DFT results

Ca3SbN (Pm-3m, #221) by HSE06, with r2SCAN's spin-orbit correction -> calculated band gap in the photodiode 1.00 eV